DFT results

Calculations on rock-salt scandium arsenide with DFT-PBE yield a unit-cell volume (8 atoms) of 164.8 Å³ and a volume per atom of 20.60 Å³.
Calculations on Ga5In3P7Sb (Pm, monoclinic) with DFT-PBEsol yield a unit cell volume of 368.2 Å³ and a number of formula units Z of 1.
With PET-OMAD-S+D3(BJ) (machine-learned potential), we obtain for beta-gallium(II) sulfide a conventional cell volume (8 atoms) of 161.9 Å³.
With DFT-PBE, we obtain for Ag2AuBi (F-43m) a unit cell volume of 339.7 Å³, a number of atoms in the cell of 16 and a volume per atom of 21.23 Å³.
Calculations on AlGa2BAs4 (P3m1, trigonal) with DFT (LDA) yield a volume of the conventional unit cell (Z = 1) of 159.7 Å³.
With DFT (LDA), we obtain for SnSe (F-43m) a unit cell volume (Z = 4) of 285.4 Å³.
With DFT-PBEsol, we obtain for NiIr4 (I4/m, tetragonal) a unit-cell volume of 134.0 Å³ and a number of formula units Z of 2.
With DFT-r2SCAN, we obtain for Li2NaCl3 (Cmc2_1, orthorhombic) a volume of the conventional unit cell of 547.4 Å³ and a number of atoms in the cell of 24.
Calculations on RuTi3 (Immm, orthorhombic) with DFT-r2SCAN yield a unit-cell volume of 125.4 Å³ and a number of formula units Z of 2.
Calculations on In2BrCl (Pmc2_1, orthorhombic) with r²SCAN+rVV10 yield a conventional cell volume of 239.0 Å³, a number of atoms in the cell of 8 and a volume per atom of 29.87 Å³.
Calculations on SrBi4ZnO12 (P21/m) with r²SCAN+rVV10 yield a unit cell volume of 536.0 Å³, a number of atoms in the cell of 36 and a volume per atom of 14.89 Å³.
Calculations on AgCs2Cl (Cmcm, orthorhombic) with DFT-PBEsol yield a unit-cell volume (Z = 4) of 677.2 Å³ and a volume per atom of 42.33 Å³.
With DFT-HSE06, we obtain for SnIrMnTi (F-43m, cubic) a conventional cell volume (16 atoms) of 236.4 Å³.
Calculations on magnesium orthosilicate (Fd-3m, cubic) with r²SCAN0 yield a conventional cell volume (Z = 8) of 514.1 Å³ and a volume per atom of 9.180 Å³.
With DFT-PBEsol, we obtain for AlYSe3 (R-3c, rhombohedral) a volume of the unit cell (hexagonal axes) of 668.4 Å³ and a number of formula units Z of 6.
Calculations on BaHOBr (P6_3mc, hexagonal) with vdW-DF2 yield a unit-cell volume (Z = 2) of 201.3 Å³.
Calculations on InZnRh2 (P4/mmm, tetragonal) with SCAN+rVV10 yield a conventional cell volume of 58.34 Å³ and a number of formula units Z of 1.
With r²SCAN+SOC, we obtain for Al2CuAgTi2 (P-6m2, hexagonal) a unit-cell volume (6 atoms) of 93.27 Å³ and a volume per atom of 15.55 Å³.
Calculations on PbCs2SeSO8 (R3m, rhombohedral) with DFT-PBEsol yield a conventional cell volume (hexagonal axes) of 667.6 Å³, a number of atoms in the cell of 39 and a volume per atom of 17.12 Å³.
Calculations on Ni3GeS4 (Pmm2, orthorhombic) with DFT-HSE06 yield a unit cell volume (Z = 1) of 130.8 Å³ and a volume per atom of 16.34 Å³.
Calculations on VAlFe2O6 (P1, triclinic) with r²SCAN+U yield a volume of the conventional unit cell (10 atoms) of 98.40 Å³.
With MACE-MPA-0+D3(BJ) (machine-learned potential), we obtain for SnPdZr (F-43m, cubic) a unit cell volume of 252.6 Å³ and a number of formula units Z of 4.
Calculations on AgCa2 (Pnma, orthorhombic) with r²SCAN+rVV10 yield a cell volume V of 391.8 Å³ and a number of formula units Z of 4.
Calculations on GeGaPSe (P3m1, trigonal) with rev-vdW-DF2 yield a unit cell volume of 93.28 Å³ and a number of atoms in the cell of 4.